Simulation summary

When rhombohedral AlCoNd2O6 (R-3, no. 148) (temperature: 300) is calculated with Boltzmann equation in r2SCAN+U, the mean phonon thermal conductivity κph at 300 K calculated using r2SCAN with a Hubbard U correction is 4.85 W m-1 K-1, the lattice thermal conductivity along the least conductive direction at 300 K (BTE, r2SCAN+U) is 4.21 W m-1 K-1, the κL,max/κL,min at 300 K from the r²SCAN+U phonon BTE is 1.45, the average frequency-normalised phonon broadening at 300 K at the r2SCAN+U level is 2.6 % and the relative contribution of phonon coherences to the lattice thermal conductivity at 300 K (BTE, r2SCAN+U) is 8 %.